Simulation summary

ZrS2 [P6_3mc] was studied in HSE06, where its high-frequency dielectric constant ε∞ equals 7.17, its optical index n equals 2.68, its linear birefringence equals 0.788, its reflectance in the transparent region below the gap equals 0.208 and its clamped-ion polarisability equals 11.1 Å³ per formula unit. Measurements on ZrS2 (P-3m1) find an electronic permittivity of 9.23 (in the basal plane, infrared reflectivity) and a refractive index of 3.14 (at 589 nm, middle principal value).
Within r2SCAN and r2SCAN+rVV10, Ba2InGaS5 [Cmc21] is found to have a high-frequency dielectric constant ε∞ of 5.45, an ε0 − ε∞ of 8.47, an optical index n of 2.33, a linear birefringence of 0.113, a reflectance in the transparent region below the gap of 0.160 and a clamped-ion polarisability of 32.4 Å³ per formula unit.
Within r2SCAN+U and HSE06, ZnNiFe4O8 [R3m] is found to have a high-frequency dielectric constant ε∞ of 5.02, an ε0 − ε∞ of 9.01, an optical index n of 2.24, a linear birefringence of 0.067, a reflectance in the transparent region below the gap of 0.146 and a clamped-ion polarisability of 20.3 Å³ per formula unit.
Pr3TaO7 [Cmcm] was studied in r²SCAN (remark: has imaginary modes), where its high-frequency dielectric constant ε∞ equals 4.47, its optical index n equals 2.11, its linear birefringence equals 0.019, its reflectance in the transparent region below the gap equals 0.128, its clamped-ion polarisability equals 20.7 Å³ per formula unit and its maximum polar-mode LO frequency ωLO equals 700 cm-1.
CrZrSbO6 [P4_2nm] was studied in HSE06, on the structure from r2SCAN+U, where its high-frequency dielectric constant ε∞ equals 4.35.
Mg3(BO3)2 [Pnnm] was studied in HSE06, where its high-frequency dielectric constant ε∞ equals 2.71, its optical index n equals 1.65, its linear birefringence equals 0.021, its reflectance in the transparent region below the gap equals 0.060 and its clamped-ion polarisability equals 8.84 Å³ per formula unit. Measurements on it find a refractive index of 1.6748 (at 589 nm, greatest principal value, 298 K).
Within HSE06, SrEr2O4 [Pnma] is found to have a high-frequency dielectric constant ε∞ of 3.68, an optical index n of 1.92, a linear birefringence of 0.044, a reflectance in the transparent region below the gap of 0.099 and a clamped-ion polarisability of 11.2 Å³ per formula unit.
Ti3SnO8 [P2/m] was studied in HSE06, where its high-frequency dielectric constant ε∞ equals 5.35, its lowest zone-centre optical mode frequency equals -65 cm-1 and its ω_max(Γ) with LO–TO splitting equals 825 cm-1.
Sr2MgBiSb [Cmc2_1] was studied in r2SCAN and r2SCAN+rVV10, where its high-frequency dielectric constant ε∞ equals 8.99, its ε0 − ε∞ equals 5.75, its optical index n equals 3.00, its linear birefringence equals 0.063, its reflectance in the transparent region below the gap equals 0.250 and its clamped-ion polarisability equals 30.1 Å³ per formula unit.
Within HSE06, Ba5Fe4S11 [Pmn2_1] is found to have a high-frequency dielectric constant ε∞ of 5.60, an optical index n of 2.37, a linear birefringence of 0.075, a reflectance in the transparent region below the gap of 0.165 and a clamped-ion polarisability of 74.2 Å³ per formula unit.
CaSc2TiO6 [R3] was studied in HSE06, where its high-frequency dielectric constant ε∞ equals 4.14, its optical index n equals 2.03, its linear birefringence equals 0.066, its reflectance in the transparent region below the gap equals 0.116 and its clamped-ion polarisability equals 14.5 Å³ per formula unit.
Within HSE06, Hg2ZnS3 [Cmc21] is found to have a high-frequency dielectric constant ε∞ of 6.63, an optical index n of 2.58, a linear birefringence of 0.006, a reflectance in the transparent region below the gap of 0.194 and a clamped-ion polarisability of 22.1 Å³ per formula unit.
BaP [P-62m] was studied in r2SCAN and r2SCAN+rVV10, where its high-frequency dielectric constant ε∞ equals 7.14, its ε0 − ε∞ equals 6.62, its optical index n equals 2.67, its linear birefringence equals 0.376, its reflectance in the transparent region below the gap equals 0.207 and its clamped-ion polarisability equals 10.6 Å³ per formula unit.
LiUO2(PO4)·4H2O [P4/n] was studied in HSE06, where its high-frequency dielectric constant ε∞ equals 2.45, its optical index n equals 1.56, its linear birefringence equals 0.043, its reflectance in the transparent region below the gap equals 0.048 and its clamped-ion polarisability equals 16.5 Å³ per formula unit.
Cu2InAlSe2S2 [C2] was studied in HSE06, where its high-frequency dielectric constant ε∞ equals 6.58, its optical index n equals 2.57, its linear birefringence equals 0.021, its reflectance in the transparent region below the gap equals 0.193 and its clamped-ion polarisability equals 26.5 Å³ per formula unit.
Within HSE06, CaAu2F8 [P4/mcc] is found to have a high-frequency dielectric constant ε∞ of 2.32, an optical index n of 1.52, a linear birefringence of 0.049, a reflectance in the transparent region below the gap of 0.043 and a clamped-ion polarisability of 12.9 Å³ per formula unit.